Formula, Space group, Theory, Result
orthorhombic Mg5Sn6, Immm, r²SCAN, N_5s(EF) of Sn in states/(eV·Sn atom) 0.068; N_5p(EF) of Sn in states/(eV·Sn atom) 0.44
Al2SbO6, P42/mnm, r²SCAN, N_3p(EF) of Al in states/(eV·Al atom) 0.005; N_5s(EF) of Sb in states/(eV·Sb atom) 0.00; N_5p(EF) of Sb in states/(eV·Sb atom) 0.013; N_2p(EF) of O in states/(eV·O atom) 0.60
tetragonal Cu2AuAl, I4/mmm, r²SCAN, N_3d(EF) of Cu in states/(eV·Cu atom) 0.087; N_5d(EF) of Au in states/(eV·Au atom) 0.058; N_3p(EF) of Al in states/(eV·Al atom) 0.37
hexagonal Zr5Co19P12, P-62m, r²SCAN, N_4d(EF) of Zr in states/(eV·Zr atom) 0.60; N_3d(EF) of Co in states/(eV·Co atom) 0.48; N_3p(EF) of P in states/(eV·P atom) 0.16
rhombohedral Pd3InSb8, R-3, r²SCAN+rVV10, N_4d(EF) of Pd in states/(eV·Pd atom) 0.20; N_5s(EF) of In in states/(eV·In atom) 0.043; N_5p(EF) of In in states/(eV·In atom) 0.13; N_5s(EF) of Sb in states/(eV·Sb atom) 0.060; N_5p(EF) of Sb in states/(eV·Sb atom) 0.52
monoclinic Sc4SbPTe2, P2/m, r²SCAN, N_3d(EF) of Sc in states/(eV·Sc atom) 0.87; N_5s(EF) of Sb in states/(eV·Sb atom) 0.005; N_5p(EF) of Sb in states/(eV·Sb atom) 0.072; N_3p(EF) of P in states/(eV·P atom) 0.045; N_5s(EF) of Te in states/(eV·Te atom) 0.004; N_5p(EF) of Te in states/(eV·Te atom) 0.083
La4TiSn8, Pmm2, r²SCAN, N_5d(EF) of La in states/(eV·La atom) 0.48; N_4f(EF) of La in states/(eV·La atom) 0.089; N_3d(EF) of Ti in states/(eV·Ti atom) 1.35; N_5s(EF) of Sn in states/(eV·Sn atom) 0.029; N_5p(EF) of Sn in states/(eV·Sn atom) 0.31
orthorhombic Sr3Cu2Zn9, Immm, r²SCAN, N_4d(EF) of Sr in states/(eV·Sr atom) 0.82; N_3d(EF) of Cu in states/(eV·Cu atom) 0.082; N_3d(EF) of Zn in states/(eV·Zn atom) 0.007
Ba8In2Si, C2/m, r²SCAN, N_5d(EF) of Ba in states/(eV·Ba atom) 0.32; N_5s(EF) of In in states/(eV·In atom) 0.017; N_5p(EF) of In in states/(eV·In atom) 0.35; N_3p(EF) of Si in states/(eV·Si atom) 0.17
La6GeP2Se3, C2/m, r²SCAN+rVV10, N_5d(EF) of La in states/(eV·La atom) 0.50; N_4f(EF) of La in states/(eV·La atom) 0.073; N_4s(EF) of Ge in states/(eV·Ge atom) 0.001; N_4p(EF) of Ge in states/(eV·Ge atom) 0.16; N_3p(EF) of P in states/(eV·P atom) 0.056; N_4p(EF) of Se in states/(eV·Se atom) 0.056
Ca4PdAl3, Pmm2, r²SCAN, N_3d(EF) of Ca in states/(eV·Ca atom) 0.35; N_4d(EF) of Pd in states/(eV·Pd atom) 0.14; N_3p(EF) of Al in states/(eV·Al atom) 0.64
orthorhombic LaRhGa2Si, Imm2, r²SCAN, N_5d(EF) of La in states/(eV·La atom) 0.63; N_4f(EF) of La in states/(eV·La atom) 0.071; N_4d(EF) of Rh in states/(eV·Rh atom) 0.58; N_4s(EF) of Ga in states/(eV·Ga atom) 0.028; N_4p(EF) of Ga in states/(eV·Ga atom) 0.21; N_3p(EF) of Si in states/(eV·Si atom) 0.23
tetragonal Cu3Ag, P4/nmm, r²SCAN, N_3d(EF) of Cu in states/(eV·Cu atom) 0.099; N_4d(EF) of Ag in states/(eV·Ag atom) 0.043
NbNi2Zn2, Cmmm, r²SCAN, N_4d(EF) of Nb in states/(eV·Nb atom) 0.84; N_3d(EF) of Ni in states/(eV·Ni atom) 0.63; N_3d(EF) of Zn in states/(eV·Zn atom) 0.006
orthorhombic Mg3In3Sn2, Pmmm, r²SCAN, N_5s(EF) of In in states/(eV·In atom) 0.14; N_5p(EF) of In in states/(eV·In atom) 0.33; N_5s(EF) of Sn in states/(eV·Sn atom) 0.080; N_5p(EF) of Sn in states/(eV·Sn atom) 0.48
tetragonal Y2MgRh4Si3, P-4m2, r²SCAN, N_4d(EF) of Y in states/(eV·Y atom) 0.96; N_4d(EF) of Rh in states/(eV·Rh atom) 0.46; N_3p(EF) of Si in states/(eV·Si atom) 0.57
orthorhombic Rh2Se3, Pbcn, r²SCAN, N_4d(EF) of Rh in states/(eV·Rh atom) 0.077; N_4p(EF) of Se in states/(eV·Se atom) 0.045
hexagonal Ta2Fe3Al, P63/mmc, r²SCAN, N_5d(EF) of Ta in states/(eV·Ta atom) 0.70; N_3d(EF) of Fe in states/(eV·Fe atom) 0.45; N_3p(EF) of Al in states/(eV·Al atom) 0.14
YRh2In, P4/mmm, r²SCAN, N_4d(EF) of Y in states/(eV·Y atom) 0.061; N_4d(EF) of Rh in states/(eV·Rh atom) 0.12; N_5s(EF) of In in states/(eV·In atom) 0.060; N_5p(EF) of In in states/(eV·In atom) 0.18
cubic SrPtGe, P213, r²SCAN, N_4d(EF) of Sr in states/(eV·Sr atom) 0.16; N_5d(EF) of Pt in states/(eV·Pt atom) 0.10; N_4s(EF) of Ge in states/(eV·Ge atom) 0.014; N_4p(EF) of Ge in states/(eV·Ge atom) 0.22
rhombohedral Ba3Mg2In7, R-3m, r²SCAN, N_5d(EF) of Ba in states/(eV·Ba atom) 0.53; N_5s(EF) of In in states/(eV·In atom) 0.076; N_5p(EF) of In in states/(eV·In atom) 0.39
rhombohedral Sc4CoIr2Zn, R-3m, r²SCAN, N_3d(EF) of Sc in states/(eV·Sc atom) 0.30; N_3d(EF) of Co in states/(eV·Co atom) 0.21; N_5d(EF) of Ir in states/(eV·Ir atom) 0.23; N_3d(EF) of Zn in states/(eV·Zn atom) 0.012
orthorhombic Cu4Si, Imma, r²SCAN, N_3d(EF) of Cu in states/(eV·Cu atom) 0.098; N_3p(EF) of Si in states/(eV·Si atom) 0.48
tetragonal Sc5Zn4Ga, P4/mmm, r²SCAN, N_3d(EF) of Sc in states/(eV·Sc atom) 1.12; N_3d(EF) of Zn in states/(eV·Zn atom) 0.020; N_4s(EF) of Ga in states/(eV·Ga atom) 0.015; N_4p(EF) of Ga in states/(eV·Ga atom) 0.20
Ti2PdZn, I4/mmm, r²SCAN, N_3d(EF) of Ti in states/(eV·Ti atom) 1.07; N_4d(EF) of Pd in states/(eV·Pd atom) 0.28; N_3d(EF) of Zn in states/(eV·Zn atom) 0.021
Ni3AlO6, P-3m1, r²SCAN+U, N_3d(EF) of Ni in states/(eV·Ni atom) 0.20; N_3p(EF) of Al in states/(eV·Al atom) 0.020; N_2p(EF) of O in states/(eV·O atom) 0.20
orthorhombic SrIn3, Pmmn, r²SCAN, N_4d(EF) of Sr in states/(eV·Sr atom) 0.36; N_5s(EF) of In in states/(eV·In atom) 0.069; N_5p(EF) of In in states/(eV·In atom) 0.28
orthorhombic SrIrIn4, Pmma, r²SCAN, N_4d(EF) of Sr in states/(eV·Sr atom) 0.20; N_5d(EF) of Ir in states/(eV·Ir atom) 0.23; N_5s(EF) of In in states/(eV·In atom) 0.028; N_5p(EF) of In in states/(eV·In atom) 0.20
orthorhombic SrYGe3, Cmcm, r²SCAN, N_4d(EF) of Sr in states/(eV·Sr atom) 0.41; N_4d(EF) of Y in states/(eV·Y atom) 0.69; N_4s(EF) of Ge in states/(eV·Ge atom) 0.036; N_4p(EF) of Ge in states/(eV·Ge atom) 0.29
tetragonal YAu2Si2, I4/mmm, r²SCAN, N_4d(EF) of Y in states/(eV·Y atom) 0.38; N_5d(EF) of Au in states/(eV·Au atom) 0.074; N_3p(EF) of Si in states/(eV·Si atom) 0.21
monoclinic La3Rh7P4, C2/m, r²SCAN, N_5d(EF) of La in states/(eV·La atom) 0.42; N_4f(EF) of La in states/(eV·La atom) 0.088; N_4d(EF) of Rh in states/(eV·Rh atom) 0.72; N_3p(EF) of P in states/(eV·P atom) 0.43
tetragonal Rh6PdPt, P4/mmm, r²SCAN, N_4d(EF) of Rh in states/(eV·Rh atom) 1.69; N_4d(EF) of Pd in states/(eV·Pd atom) 1.11; N_5d(EF) of Pt in states/(eV·Pt atom) 1.22